With HSE, we obtain for a (010) slab of RhPd5 [Cmmm, No. 65] (17.4 Å film) a work function of 5.01 eV.

Calculations on Mg14NiVO16 [P4/mmm, No. 123] (at 300 K) with r²SCAN+U yield a cubic forces at classical thermal displacements percent of harmonic of 13 and a four phonon percent of heat carrying phonons scattering of 4.

With r²SCAN, we obtain for Ca4Mg2Zn3 [C2/m, No. 12] a states at the Fermi level of 0.70 per eV per atom.

With r²SCAN, we obtain for B3AsO6 [C2, No. 5] (at 300 K) a frequency below which heat is carried in 100 nm grains (50%) of 125 cm-1 and a frequency below which heat is carried in 100 nm grains (90%) of 545 cm-1.

Calculations on amorphous WSiP (atomic ratio W:Si:P = 55:21:24) with r²SCAN (remark: a learned potential made the glass) yield a density of 12.590 g/cm³, a mean coordination of 10.34, a mean bond length of 2.722 Å and a formation energy of 0.035 eV/atom.

Calculations on the (100) surface of CuTe2I [P21/c] (ending in I over Cu) with r²SCAN+rVV10 yield a tensile surface stress averaged over directions of 0.5 N/m.

With r²SCAN+U, we obtain for pyr-iron trifluoride a bulk over shear modulus of 1.53, a longitudinal sound speed of 6.39 km/s, a transverse sound speed of 3.78 km/s, a mean sound speed of 4.18 km/s, a Debye temperature of 481 K and a minimum lattice thermal conductivity of 1.2 W/(m K).

With r²SCAN, we obtain for BaSrPF [P4/nmm, No. 129] a calculated smallest direct gap of 1.832 eV.